Task: estimate the r2SCAN result for cubic O$_{12}$Sb$_{5}$Sc$_{3}$ [#217].
Answer: magnetic moment per formula unit 0.00 μB

Q: What does r2SCAN+rVV10 give for Cu3VO4 [I-42m]?
A: The magnetic moment per formula unit is 0.00 μB.

Q: What does PBEsol give for rhombohedral Fe$_{2}$LaO$_{6}$Sb [#146] (remark: another spin order may be lower)?
A: The magnetic moment per formula unit is 6.0 μB.

Task: estimate the MVS result for IrCr2SbO8 [Cmmm] (remark: doubtful; another spin order may be lower).
Answer: magnetic moment per formula unit 4.00 μB

Q: What does r2SCAN give for orthorhombic BSSe [#41]?
A: The magnetic moment per formula unit is 0.00 μB.

Q: What does r2SCAN give for monoclinic AlBaGaMg$_{2}$N$_{4}$ [#10]?
A: The magnetic moment per formula unit is 0.00 μB.

Q: What does r2SCAN give for tetragonal PdSi$_{39}$ [#82]?
A: The magnetic moment per formula unit is 0.00 μB.

Task: estimate the rev-vdW-DF2 result for Bi2Se3 [C2/c].
Answer: magnetic moment per formula unit 0.00 μB

Task: estimate the r2SCAN+rVV10 result for cubic H$_{24}$LiMn$_{3}$Na$_{8}$V$_{4}$ [#221].
Answer: magnetic moment per formula unit 20.0 μB

Q: What does r2SCAN+rVV10 give for tetragonal BiCaTl$_{2}$ [#123]?
A: The magnetic moment per formula unit is 0.00 μB.

Q: What does r2SCAN give for Ni12ZnGe3 [P4/mmm]?
A: The magnetic moment per formula unit is 2.53 μB.

Task: estimate the PBE result for K2ZrF6 [P-3m1].
Answer: magnetic moment per formula unit 0.00 μB

Q: What does r2SCAN give for cubic Ba$_{2}$CuO$_{6}$Tc [#225] (remark: the magnetic order is undecided)?
A: The magnetic moment per formula unit is 0.00 μB.

Task: estimate the mTASK result for monoclinic O$_{4}$TaTi [#14] (remark: other calculations of this phase find no net moment).
Answer: magnetic moment per formula unit 1.00 μB

Task: estimate the r2SCAN result for cubic CoGeIrMn [#216].
Answer: magnetic moment per formula unit 5.02 μB

Q: What does r2SCAN give for monoclinic GeMnO$_{5}$Y [#15]?
A: The magnetic moment per formula unit is 0.00 μB.

Q: What does r2SCAN give for tetragonal CNTaZr [#123]?
A: The magnetic moment per formula unit is 0.00 μB.

Q: What does r2SCAN+rVV10 give for cubic BeO (beryllium oxide) [#223]?
A: The magnetic moment per formula unit is 0.00 μB.

Task: estimate the r2SCAN result for trigonal HgLa$_{2}$O$_{4}$ [#164].
Answer: magnetic moment per formula unit 0.00 μB

Q: What does r2SCAN+D3 give for Sr2BiI2 [R-3m]?
A: The magnetic moment per formula unit is 0.28 μB.

Task: estimate the r2SCAN+rVV10 result for PbZrSi2Se6 [P312].
Answer: magnetic moment per formula unit 0.00 μB

Q: What does r2SCAN give for tetragonal HNb$_{2}$Ru [#140]?
A: The magnetic moment per formula unit is 0.00 μB.

Task: estimate the r2SCAN result for cubic AlFeMnPt [#216].
Answer: magnetic moment per formula unit 4.02 μB

Q: What does r2SCAN give for tetragonal ErCu2Ge2 [I4/mmm] (remark: 4f moments left out)?
A: The magnetic moment per formula unit is 0.00 μB.